Formula	Space group	Theory	Unit cell volume (hexagonal axes) [Å³]	Number of formula units Z
CaB2SnO6	R-3, rhombohedral	PET-OMat-S (machine-learned potential)	342.4	3